Simulation summary

CuNiCoFeO4 (P2_1/c, monoclinic) by r2SCAN+U → volume of the unit cell 333.8 Å³, number of atoms in the cell 32, volume per atom 10.43 Å³
Cu2CaGeTe4 (C2) by MACE-MPA-0 (machine-learned potential) → unit cell volume 505.3 Å³, number of atoms in the cell 16, volume per atom 31.58 Å³
CrTaC2 (R-3m, rhombohedral) by MACE-MPA-0 (machine-learned potential) → cell volume (hexagonal axes) 116.6 Å³, number of formula units Z 3
TmS2 (P4/nmm, tetragonal) by r2SCAN+rVV10 → volume of the unit cell (Z = 2) 112.0 Å³, volume per atom 18.66 Å³
Nb2Mo2CN3 (P3m1, trigonal) by PET-MAD-S 1.6 (machine-learned potential) → unit cell volume (8 atoms) 84.60 Å³
La2VTe4 (P21/m) by r2SCAN+rVV10 → cell volume V 2168 Å³, number of atoms in the cell 70, volume per atom 30.97 Å³
Ga2AlN3 (I-4m2, tetragonal) by r2SCAN → volume of the conventional unit cell (12 atoms) 135.3 Å³
CaTi2N3 (Immm, orthorhombic) by revTPSS → conventional cell volume 142.1 Å³, number of atoms in the cell 12
cation-ordered orthorhombic ZnTiN2 by HSE06+D3 → unit cell volume 186.2 Å³, number of formula units Z 4
Gd2O2(CO3) (Pnma) by r2SCAN → conventional cell volume 405.1 Å³, number of formula units Z 4
Bi4Sb3Br21 (R-3, rhombohedral) by r2SCAN+rVV10 → unit cell volume (hexagonal axes) 5814 Å³, number of formula units Z 6
PrRe2Os2B4 (P-4, tetragonal) by PBE → unit cell volume 236.2 Å³, number of atoms in the cell 18
Sr4OBr6 (P6_3mc, hexagonal) by r2SCAN+rVV10 → unit cell volume (Z = 2) 630.3 Å³
β-TaNO (P21/c) by r2SCAN → conventional cell volume (12 atoms) 128.6 Å³, volume per atom 10.72 Å³
Al3Pb (Pm-3m) by PBEsol → unit-cell volume (4 atoms) 82.73 Å³
Sc4PdPt2Ga (R-3m, rhombohedral) by MACE-MPA-0 (machine-learned potential) → unit cell volume (hexagonal axes) 436.4 Å³, number of atoms in the cell 24